Calculated properties

According to MACE-MPA-0 (machine-learned potential), CaCo2Si2 [I4/mmm, #139] (+3% axial strain in the [110] direction) has a softest optical mode frequency at q = 0 (negative if unstable) of 171.9 cm⁻¹.

At the rigid-ion Morse (force field) level, Ni2SiO4 [Fd-3m] (+1.6% biaxial strain in the (110) plane, other dimensions held) shows a softest optical mode frequency at q = 0 (negative if unstable) of 141.4 cm⁻¹.

At the DFT (PBEsol) level, Zr3IrRh2Zn3 [P-62m, #189] shows a softest optical mode frequency at q = 0 (negative if unstable) of 87.04 cm⁻¹.

According to PET-OMat-S (machine-learned potential), Ir2AlB [Cmcm, #63] has a softest optical mode frequency at q = 0 (negative if unstable) of 72.60 cm⁻¹.

At the PET-OMAD-S (machine-learned potential) level, Pb5CdSeTe5 [P3m1] shows a softest optical mode frequency at q = 0 (negative if unstable) of 26.43 cm⁻¹.

At the r2SCAN+D4 level, RbAcS2 [P6_3/mmc, #194] shows a softest optical mode frequency at q = 0 (negative if unstable) of 30.24 cm⁻¹, an average electronic part of the relative permittivity of 4.058, a direction-averaged n(0) of 2.014 and an optical anisotropy Δn (n_e − n_o) of -0.186.

At the DFT (PBEsol) level, Ga2AlN2P [Imm2, #44] (biaxially strained by +1% in the (100) plane) shows a softest optical mode frequency at q = 0 (negative if unstable) of 149.9 cm⁻¹.

According to BLYP, AlB2-type NbB2 [P6/mmm] has a softest optical mode frequency at q = 0 (negative if unstable) of 373.9 cm⁻¹.

According to DFT (PBEsol), CoInSi [P2_1/m, #11] (biaxially strained by +1% in the (010) plane) has a softest optical mode frequency at q = 0 (negative if unstable) of 106.6 cm⁻¹.

At the r2SCAN meta-GGA level, NaAgF2 [P21/m] (+1% uniaxial strain along [100]) shows a softest optical mode frequency at q = 0 (negative if unstable) of 66.73 cm⁻¹, an average electronic part of the relative permittivity of 2.845 and a direction-averaged n(0) of 1.687.

At the PET-MAD-S 1.6 (machine-learned potential) level, ZnY3N [Pm-3m, #221] shows a softest optical mode frequency at q = 0 (negative if unstable) of 76.10 cm⁻¹.

At the vdW-DF-C09 level, BaRh3Zn2 [P6/mmm, #191] shows a softest optical mode frequency at q = 0 (negative if unstable) of 22.96 cm⁻¹.

According to GFN1-xTB (tight binding), Sn2Ge4SiC [Fmm2] has a softest optical mode frequency at q = 0 (negative if unstable) of 37.84 cm⁻¹.

According to r2SCAN meta-GGA, NaY2AgSe4 [P2/m] (at 1 GPa) has a softest optical mode frequency at q = 0 (negative if unstable) of 32.20 cm⁻¹, an average electronic part of the relative permittivity of 6.569 and a direction-averaged n(0) of 2.563.

According to DFT (PBEsol), Fe2Co3Ni [P4mm, #99] has a softest optical mode frequency at q = 0 (negative if unstable) of 101.6 cm⁻¹.

At the PET-OMat-S (machine-learned potential) level, Al2Tl2SSe3 [P3m1, #156] (biaxially strained by -3% in the (0001) plane) shows a softest optical mode frequency at q = 0 (negative if unstable) of 26.25 cm⁻¹.

At the DFT (PBEsol) level, Ba2Ga2TaNbO10 [P-1] (+2.4% biaxial strain in the (001) plane, other dimensions held) shows a softest optical mode frequency at q = 0 (negative if unstable) of 61.77 cm⁻¹, an average electronic part of the relative permittivity of 4.526 and a direction-averaged n(0) of 2.127.

According to PET-OMAD-S (machine-learned potential), ordered Cd0.25Zn0.75Se [R3m, #160] (biaxially strained by +2.4% in the (11-20) plane) has a softest optical mode frequency at q = 0 (negative if unstable) of 35.53 cm⁻¹.

According to PET-MAD-S 1.6+D3(BJ) (machine-learned potential), ordered In0.4Ga0.6N [I-4m2, #119] has a softest optical mode frequency at q = 0 (negative if unstable) of 88.26 cm⁻¹, a mean phonon thermal conductivity κ_ph at a temperature of 300 K of 78.88 W m⁻¹ K⁻¹, a lattice contribution to the thermal conductivity normal to the c axis at room temperature of 94.39 W m⁻¹ K⁻¹ and a lattice thermal conductivity (κ_xx + κ_yy + κ_zz)/3 at room temperature with one isotope per element of 85.74 W m⁻¹ K⁻¹.

At the DFT (PBEsol) level, CdSnS2 [C2/m, #12] shows a softest optical mode frequency at q = 0 (negative if unstable) of 68.02 cm⁻¹.

At the EAM (force field) level, Ag5Cu [Pmmm, #47] shows a softest optical mode frequency at q = 0 (negative if unstable) of 47.59 cm⁻¹.

According to PET-OMAD-S (machine-learned potential), LiHfRhSi [F-43m] has a softest optical mode frequency at q = 0 (negative if unstable) of 179.8 cm⁻¹, a mean phonon thermal conductivity κ_ph at a temperature of 300 K of 12.10 W m⁻¹ K⁻¹ and a lattice thermal conductivity (κ_xx + κ_yy + κ_zz)/3 at room temperature with one isotope per element of 12.20 W m⁻¹ K⁻¹.

At the MACE-MPA-0 (machine-learned potential) level, TaW7 [P4/mmm] shows a softest optical mode frequency at q = 0 (negative if unstable) of 126.3 cm⁻¹.

At the HISS level, CsF2 [I4/mmm] (+5.4% shear strain between [110] and [001]) shows a softest optical mode frequency at q = 0 (negative if unstable) of 113.3 cm⁻¹.

At the DFT (PBEsol) level, ZrCoNiZn [F-43m, #216] (uniaxially strained by +1% along [111], zero transverse strain) shows a softest optical mode frequency at q = 0 (negative if unstable) of 151.2 cm⁻¹.

At the DFT (PBEsol) level, In3AlSb3As [Cm, #8] shows a softest optical mode frequency at q = 0 (negative if unstable) of 42.86 cm⁻¹.

According to DFT (PBEsol), LaZn3Al [I4mm, #107] has a softest optical mode frequency at q = 0 (negative if unstable) of 64.87 cm⁻¹, an e-ph resistivity at room temperature (I ∥ ab) of 20.04 μΩ cm, a c-axis electron-phonon resistivity at room temperature of 20.53 μΩ cm, an electron-phonon coupling constant λ of 0.430 and an electron mean free path (EMFP) at room temperature of 7.080 nm.

According to PET-OMAD-S+D3(BJ) (machine-learned potential), ZrS2 [R-3m] (at 1 GPa) has a softest optical mode frequency at q = 0 (negative if unstable) of 169.3 cm⁻¹.

At the MACE-MPA-0 (machine-learned potential) level, NaFeI4 [I-4, #82] (remark: not the ground state; doubtful: it relaxed to a cell whose proportions differ from the given one's by over 8%) shows a softest optical mode frequency at q = 0 (negative if unstable) of 23.19 cm⁻¹.

According to PET-OMAD-S (machine-learned potential), ScAl2N3 [I-4m2, #119] has a softest optical mode frequency at q = 0 (negative if unstable) of 210.1 cm⁻¹, a mean phonon thermal conductivity κ_ph at a temperature of 300 K of 100.8 W m⁻¹ K⁻¹, a lattice contribution to the thermal conductivity normal to the c axis at room temperature of 123.6 W m⁻¹ K⁻¹ and a lattice thermal conductivity (κ_xx + κ_yy + κ_zz)/3 at room temperature with one isotope per element of 100.9 W m⁻¹ K⁻¹.

According to HSE06 hybrid DFT, Ga3AlPAs3 [Amm2] has a softest optical mode frequency at q = 0 (negative if unstable) of 65.73 cm⁻¹.

At the DFT (PBEsol) level, Mg4PdAg [P4/mmm, #123] shows a softest optical mode frequency at q = 0 (negative if unstable) of 60.90 cm⁻¹, an e-ph resistivity at room temperature (I ∥ ab) of 5.045 μΩ cm, a c-axis electron-phonon resistivity at room temperature of 5.647 μΩ cm, an electron-phonon coupling constant λ of 0.232 and an electron mean free path (EMFP) at room temperature of 20.72 nm.